Formula & Space group & Theory & Result \\
\hline
hexagonal FeSc₂AlO₆ & P6̄m2 & r2SCAN+U, by a search for non-collinear orders & net magnetisation with non-collinear spins allowed 0.00 μB per formula unit \\
LiSrH2Br & P4/nmm & DFT-r2SCAN & E_f -1.1 eV/atom \\